Compound & Symmetry & Case & Theory & Remark & Result \\
\hline
BaTiO3 & P21/m & - & DFT-PBEsol & - & direction-averaged hole mass m$_h$ (harmonic mean) 1.650 m0 \\
Ti4Pt4Pb3Si & Pmm2 & - & DFT-PBEsol & - & heat of formation -0.62 eV/atom \\
AgAu3 & Cmmm & - & DFT-r2SCAN & - & ρλ product along the least favorable axis 9.83 ×10⁻¹⁶ Ω m² \\
Pt2Ge & P31m & Ru substituting for Pt (11-fold site), 1 in 18 & DFT-r2SCAN & doubtful: it includes the strain energy of another functional's geometry & substitution energy E$_{sub}$ 1.00 eV \\